At the r2SCAN with HSE06 band edges level, a nitrogen-on-oxygen substitution in monoclinic WSrBa<sub>2</sub>O<sub>6</sub> (C2/m, monoclinic) (site 8j at 0.04 0.27 0.32) shows an unpaired-spin count for q = +3 of 0.00, an unpaired-spin count for q = +2 of 1, an unpaired-spin count for q = +1 of 0.00 and an unpaired-spin count for q = -1 of 0.00.
According to r2SCAN with HSE06 band edges, a tungsten-on-niobium substitution in monoclinic NbCuO<sub>3</sub> (C2/m, monoclinic) (site 4i at 0.25 0 0.73) (remark: further charges may be stable) has an unpaired-spin count for q = +1 of 0.00 and an unpaired-spin count for q = 0 of 1.
According to r2SCAN with HSE06 band edges, C on O's site in Cs2I4O11 (P21/c) (site 4e at 0.06 0.75 0.72) has an unpaired-spin count for q = +4 of 0.00, an unpaired-spin count for q = +2 of 0.00, an unpaired-spin count for q = +1 of 1, an unpaired-spin count for q = 0 of 0.00, an unpaired-spin count for q = -1 of 1 and an unpaired-spin count for q = -2 of 0.00.
According to r2SCAN with HSE06 band edges, a nitrogen-on-oxygen substitution in rhombohedral Sr<sub>6</sub>CaZrB<sub>6</sub>O<sub>18</sub> (R-3, rhombohedral) (site 18f at 0.04 0.16 0.38) has an unpaired-spin count for q = +1 of 0.00, an unpaired-spin count for q = 0 of 1 and an unpaired-spin count for q = -1 of 0.00.
At the r2SCAN with HSE06 band edges level, a potassium-on-barium substitution in 1:2 ordered perovskite Ta<sub>2</sub>MgBa<sub>3</sub>O<sub>9</sub> (site 2d at 1/3 2/3 0.34) (remark: further charges may be stable) shows an unpaired-spin count for q = 0 of 1 and an unpaired-spin count for q = -1 of 0.00.
At the r2SCAN with HSE06 band edges level, a lithium-on-magnesium substitution in trigonal ZnMgSeS (P3m1, trigonal) (remark: further charges may be stable) shows an unpaired-spin count for q = 0 of 1 and an unpaired-spin count for q = -1 of 0.00.
According to r2SCAN with HSE06 band edges, a vacancy on the oxygen sublattice in monoclinic WZnSr<sub>2</sub>O<sub>6</sub> (site 4e at 0.31 0.24 0.03) (remark: The perfect crystal gains by a distortion that a defect or a carrier set off in another calculation, so it is probably unstable at 0 K, and these numbers are for the undistorted form) has an unpaired-spin count for q = +2 of 0.00, an unpaired-spin count for q = 0 of 0.00 and an unpaired-spin count for q = -1 of 1.
According to r2SCAN+rVV10 with HSE06 band edges, a nitrogen-on-tin substitution in antiperovskite SnSr<sub>3</sub>O (Pm-3m, cubic) (remark: further charges may be stable) has an unpaired-spin count for q = +1 of 0.00 and an unpaired-spin count for q = 0 of 1.
According to r2SCAN with HSE06 band edges, the gallium self-interstitial in chalcopyrite GaCuSe<sub>2</sub> has an unpaired-spin count for q = +2 of 1 and an unpaired-spin count for q = +1 of 0.00.
At the r2SCAN+rVV10 with HSE06 band edges level, an indium antisite on the arsenic site in zinc-blende InAs (F-43m, cubic) shows an unpaired-spin count for q = +2 of 0.00, an unpaired-spin count for q = +1 of 1 and an unpaired-spin count for q = 0 of 0.00.
According to r2SCAN with HSE06 band edges, the fluorine self-interstitial in orthorhombic ZnBaF<sub>4</sub> (Cmc2<sub>1</sub>, orthorhombic) has an unpaired-spin count for q = 0 of 1 and an unpaired-spin count for q = -1 of 0.00.
At the r2SCAN+rVV10 with HSE06 band edges level, interstitial hydrogen in monoclinic GeNb<sub>2</sub>Te<sub>4</sub> (P2<sub>1</sub>/c, monoclinic) shows an unpaired-spin count for q = +1 of 0.00 and an unpaired-spin count for q = 0 of 1.
According to r2SCAN with HSE06 band edges, a cobalt-on-niobium substitution in ferroelectric NbLiO<sub>3</sub> (remark: further charges may be stable) has an unpaired-spin count for q = +3 of 1, an unpaired-spin count for q = +1 of 3, an unpaired-spin count for q = 0 of 2, an unpaired-spin count for q = -2 of 0.00 and an unpaired-spin count for q = -3 of 3.
According to r2SCAN with HSE06 band edges, an aluminum-on-zirconium substitution in triclinic Zr<sub>3</sub>La<sub>4</sub>O<sub>12</sub> (P1, triclinic) (site 1a at 0.72 0.41 0.88) has an unpaired-spin count for q = +1 of 0.00, an unpaired-spin count for q = 0 of 1 and an unpaired-spin count for q = -1 of 0.00.
According to r2SCAN with HSE06 band edges, a nitrogen-on-sulfur substitution in wurtzite-stannite CdCu<sub>2</sub>GeS<sub>4</sub> (Pmn2<sub>1</sub>, orthorhombic) (site 2a at 0 0.7 0.35) (remark: further charges may be stable) has an unpaired-spin count for q = 0 of 1 and an unpaired-spin count for q = -1 of 0.00.
According to r2SCAN with HSE06 band edges, the oxygen self-interstitial in brannerite-type V<sub>2</sub>ZnO<sub>6</sub> (remark: further charges may be stable) has an unpaired-spin count for q = +2 of 2, an unpaired-spin count for q = 0 of 0.00 and an unpaired-spin count for q = -2 of 0.00.
According to r2SCAN with HSE06 band edges, Pd vacancy in BaDy2PdO5 (P4/mbm) (remark: further charges may be stable) has an unpaired-spin count for q = +2 of 0.00, an unpaired-spin count for q = 0 of 0.00, an unpaired-spin count for q = -1 of 1 and an unpaired-spin count for q = -2 of 0.00.
At the r2SCAN with HSE06 band edges level, a magnesium-on-sodium substitution in tetragonal Na<sub>8</sub>CsB<sub>21</sub>O<sub>36</sub> (I-4, tetragonal) (site 8g at 0.1 0.39 0.95) (remark: further charges may be stable) shows an unpaired-spin count for q = +1 of 0.00 and an unpaired-spin count for q = 0 of 1.
At the r2SCAN with HSE06 band edges level, the oxygen self-interstitial in zircon-type VScO<sub>4</sub> (I4<sub>1</sub>/amd, tetragonal) shows an unpaired-spin count for q = +2 of 0.00, an unpaired-spin count for q = +1 of 1, an unpaired-spin count for q = 0 of 0.00 and an unpaired-spin count for q = -2 of 0.00.
According to r2SCAN with HSE06 band edges, a lanthanum-on-calcium substitution in orthorhombic Ta<sub>2</sub>Bi<sub>2</sub>CaO<sub>9</sub> (Cmc2<sub>1</sub>, orthorhombic) (remark: further charges may be stable) has an unpaired-spin count for q = +1 of 0.00 and an unpaired-spin count for q = 0 of 1.
According to r2SCAN+rVV10 with HSE06 band edges, a nitrogen-on-selenium substitution in monoclinic Ba<sub>2</sub>P<sub>2</sub>Se<sub>6</sub> (P2<sub>1</sub>/c, monoclinic) (site 4e at 0.15 0.2 0.96) has an unpaired-spin count for q = +1 of 0.00, an unpaired-spin count for q = 0 of 1 and an unpaired-spin count for q = -1 of 0.00.
According to r2SCAN+rVV10 with HSE06 band edges, a tungsten-on-tantalum substitution in tetragonal TaCu<sub>2</sub>AgSe<sub>4</sub> (P-42m, tetragonal) has an unpaired-spin count for q = +1 of 0.00, an unpaired-spin count for q = 0 of 1 and an unpaired-spin count for q = -1 of 2.
According to r2SCAN+rVV10 with HSE06 band edges, a selenium-on-antimony substitution in monoclinic RbSb<sub>2</sub> (C2/m, monoclinic) (site 4i at 0.43 0 0.18) has an unpaired-spin count for q = +1 of 0.00, an unpaired-spin count for q = 0 of 1 and an unpaired-spin count for q = -1 of 0.00.
According to r2SCAN with HSE06 band edges, a barium antisite on the tin site in monoclinic Sn<sub>3</sub>Ba<sub>2</sub>O<sub>8</sub> (C2/m, monoclinic) (site 4h at 0 0.26 0.5) (remark: further charges may be stable) has an unpaired-spin count for q = 0 of 0.00, an unpaired-spin count for q = -1 of 1 and an unpaired-spin count for q = -2 of 0.00.
At the r2SCAN with HSE06 band edges level, a nitrogen-on-oxygen substitution in cristobalite-type BAsO<sub>4</sub> (I-4, tetragonal) (remark: further charges may be stable) shows an unpaired-spin count for q = +3 of 0.00, an unpaired-spin count for q = +1 of 0.00, an unpaired-spin count for q = 0 of 1 and an unpaired-spin count for q = -1 of 0.00.
At the r2SCAN with HSE06 band edges level, the oxygen self-interstitial in rhombohedral GaInZnO<sub>4</sub> (R3m, rhombohedral) shows an unpaired-spin count for q = +1 of 1, an unpaired-spin count for q = 0 of 0.00 and an unpaired-spin count for q = -2 of 0.00.
At the r2SCAN+rVV10 with HSE06 band edges level, interstitial In in Ba3In2P4 (C2/c) (remark: further charges may be stable) shows an unpaired-spin count for q = +3 of 0.00, an unpaired-spin count for q = +1 of 0.00, an unpaired-spin count for q = 0 of 1 and an unpaired-spin count for q = -1 of 0.00.
According to r2SCAN with HSE06 band edges, interstitial Zr in BaZrO3 (I4/mcm) (remark: further charges may be stable) has an unpaired-spin count for q = +4 of 0.00, an unpaired-spin count for q = +3 of 1, an unpaired-spin count for q = 0 of 2, an unpaired-spin count for q = -1 of 3 and an unpaired-spin count for q = -2 of 0.00.
At the r2SCAN with HSE06 band edges level, the rubidium self-interstitial in orthorhombic Mg<sub>3</sub>Rb<sub>4</sub>H<sub>10</sub> (Cmce, orthorhombic) (remark: further charges may be stable) shows an unpaired-spin count for q = +1 of 0.00 and an unpaired-spin count for q = 0 of 1.
At the r2SCAN+rVV10 with HSE06 band edges level, Te on Zn's site in defect chalcopyrite ZnGa2Te4 (I-4) shows an unpaired-spin count for q = +2 of 0.00, an unpaired-spin count for q = +1 of 1, an unpaired-spin count for q = 0 of 0.00, an unpaired-spin count for q = -1 of 1 and an unpaired-spin count for q = -2 of 0.00.
According to r2SCAN with HSE06 band edges, interstitial hydrogen in orthorhombic Ag<sub>2</sub>NO<sub>3</sub>Br (Pnma, orthorhombic) (remark: By its imaginary polar vibration the perfect crystal would distort at 0 K, and these numbers are for the undistorted form) has an unpaired-spin count for q = +1 of 0.00, an unpaired-spin count for q = 0 of 1 and an unpaired-spin count for q = -1 of 0.00.
At the r2SCAN with HSE06 band edges level, a titanium-on-aluminum substitution in cubic AlN (Fm-3m, cubic) shows an unpaired-spin count for q = +1 of 0.00, an unpaired-spin count for q = 0 of 1, an unpaired-spin count for q = -1 of 2 and an unpaired-spin count for q = -2 of 3.